Calculated properties

Q: What does TASK give for CrPd4 in I4/m (remark: not the ground state)?
A: The net magnetic moment is 3.66 μB per formula unit.

Q: What does DFT-PBE give for Ba2BiScO6 in R-3?
A: The magnetic moment is 0.00 μB/formula unit.

Task: estimate the r2SCAN+U result for NiTe2O5 in C2/c, no. 15.
Answer: M_tot per f.u. 0.00 μB

Task: estimate the DFT-HSE06 result for the magnesium platinum molybdenum oxide Mg7PtMo16O56 in P1, no. 1.
Answer: net magnetic moment 0.00 μB per formula unit

Task: estimate the DFT-r2SCAN result for the barium hafnium iridium oxide Ba2HfIrO6 in P63/mmc, no. 194.
Answer: net moment per formula unit 0.00 μB

Task: estimate the DFT-r2SCAN result for the lithium beryllium phosphide LiBe4P3 in I4mm, no. 107.
Answer: net moment per formula unit 0.00 μB

Task: estimate the r2SCAN+rVV10 result for MoAuAsS in R3m, no. 160.
Answer: magnetic moment 0.00 μB/formula unit

Q: What does DFT-r2SCAN give for the hafnium tin nitride Hf2Sn2N in P-3m1, no. 164?
A: The magnetic moment is 0.00 μB/formula unit.

Task: estimate the r2SCAN+U result for Li4V3OF11 in P1, no. 1 (remark: the magnetic order is undecided).
Answer: total spin moment per formula unit 6.00 μB

Task: estimate the DFT-PBEsol result for CoCu in P63/mmc (remark: another spin order may be lower).
Answer: total spin moment 1.53 μB/formula unit

Q: What does DFT-r2SCAN give for LaMoC2 in P63/mmc?
A: The M_tot per f.u. is 0.00 μB.

Q: What does HISS give for MgErCu2 in Fm-3m (remark: not the ground state)?
A: The net moment per formula unit is 3.39 μB.

Task: estimate the DFT-PBEsol result for the manganese nickel phosphide Mn3NiP in P4/mmm, no. 123 (remark: not the ground state).
Answer: magnetic moment per formula unit 9.15 μB

Task: estimate the LAK result for L12 TaRh3.
Answer: net moment per formula unit 0.00 μB

Q: What does r2SCAN+rVV10 give for the palladium lead antimonide Pd3Pb2Sb in P63/mmc, no. 194?
A: The net magnetic moment is 0.00 μB/formula unit.

Task: estimate the r2SCAN+rVV10 result for LaAcCl6 in P21/m.
Answer: magnetic moment per formula unit 0.00 μB

Q: What does DFT-r2SCAN give for o-MAX TiMo2AlC2?
A: The magnetic moment is 0.00 μB/formula unit.

Task: estimate the PBEsol+SOC result for the barium iridium zinc oxide Ba2IrZnO6 in Fm-3m, no. 225 (remark: not the ground state).
Answer: net magnetic moment 1.71 μB per formula unit

Task: estimate the r2SCAN+U+rVV10 result for LuTiO3 perovskite.
Answer: total spin moment 1.0 μB per formula unit

Task: estimate the DFT-r2SCAN result for the W-Cu-Sn compound W2CuSn in P3, no. 143.
Answer: M_tot per f.u. 0.00 μB

Task: estimate the r2SCAN+rVV10 result for Sb2Br5Cl in P1, no. 1.
Answer: M_tot per f.u. 0.00 μB

Q: What does r2SCAN+D4 give for HfSiTe in I4/mmm, no. 139?
A: The magnetic moment is 0.00 μB per formula unit.

Q: What does DFT-r2SCAN give for the barium niobium oxide Ba2Nb5O9 in P4/mmm, no. 123?
A: The net moment per formula unit is 0.00 μB.

Task: estimate the r2SCAN+rVV10 result for the bismuth telluride Bi2Te3 in C2/m, no. 12.
Answer: total spin moment 0.00 μB per formula unit